tetragonal As2 Cu1 Mn1 Sr1 [I-4m2, tetragonal]; SevenNet-l3i5 (machine-learned potential) (remark: doubtful: it relaxed to a cell whose proportions differ from the given one's by over 8%); unit cell volume: 206.7 Å³; number of atoms in the cell: 10
tetragonal Si7 Sn3 [I-4m2, tetragonal]; MS1; unit cell volume: 479.9 Å³; number of atoms in the cell: 20
hexagonal Mo1 S4 W1 [P-6m2, hexagonal]; PBE+D3(BJ); unit cell volume: 104.2 Å³; number of formula units Z: 1
α-SnSe [Pnma]; rev-vdW-DF2; unit cell volume: 218.6 Å³; number of formula units Z: 4
monoclinic Pd3 Se4 [C2/m, monoclinic]; r2SCAN+D3(BJ); unit cell volume: 270.0 Å³; number of formula units Z: 2
Ba3Ir2O9 [P63/mmc]; DFT (r2SCAN); unit cell volume: 408.5 Å³; number of formula units Z: 2
tetragonal Ca5 S1 Se4 [I-4m2, tetragonal]; HSEsol; unit cell volume (20 atoms): 585.2 Å³
cubic In3 Lu1 O6 [Ia-3, cubic]; hybrid DFT (HSE06); unit cell volume: 1067 Å³; number of formula units Z: 8; volume per atom: 13.34 Å³